Simulation summary

CdSnSbBi in Pmm2, -3% biaxial strain in the (100) plane, other dimensions held
functional: LDA
remark: doubtful: it relaxed to a cell whose proportions differ from the given one's by over 8%
total energy per atom referenced to zero strain: 18.69 meV atom⁻¹
direction-averaged in-plane stress σ_ip (positive for tension): -3.968 GPa

cubic LiI, -2% strain applied along the [001] axis
functional: PBE+SOC
total energy per atom referenced to zero strain: 0.941 meV atom⁻¹
σ_uniaxial (tensile > 0): -0.571 GPa